Crystal & Symmetry & Method & Remark & Formation energy from the elements [eV per atom] \\
\hline
CGeSi$_{3}$ & C2/m & MACE-MPA-0 (machine-learned potential) & - & 0.29 \\
InNi$_{2}$Sn & Pmm2 & r2SCAN & - & -0.21 \\
BaCa$_{3}$Cu$_{2}$Pt$_{6}$ & R3m & r2SCAN+rVV10 & - & -0.79 \\
O$_{5}$Pd$_{3}$Ti & P2/m & HSE06 & - & -1.39 \\
HfPtTe4 & C2/m & rSCAN & doubtful: it includes the strain energy of another functional's geometry & -0.59 \\
B$_{3}$MnNb & Cmcm & r2SCAN & - & -0.65 \\
O$_{16}$OsSi$_{7}$ & P1 & r2SCAN & - & -2.62 \\
Au$_{2}$Pd$_{3}$Ti & Cmmm & HSE06 & - & -0.52 \\